First-principles data

SmCrS3 (samarium chromium sulfide) in #62 by r²SCAN → antiferromagnetic ordering temperature in the absence of 4f moments 139 K, mean-field transition temperature TMF without 4f moments 261 K, magnon bandwidth 61 meV, lowest spin-wave speed c_min 7.3 km s⁻¹